formula; symmetry; experiment; theory; cohesive energy [eV per atom]
antifluorite Li₂Te; Fm-3m, #225; cohesive energy 2.97 eV per atom (heats of formation); DFT (r2SCAN); 3.00